Crystal; Space group; Case; Method; Adsorption energy of O in the RPA [eV]
Pd₃Se₂; R32, #155; (10-11) surface plane, sites: 1; RPA, on RPBE's structures; 2.06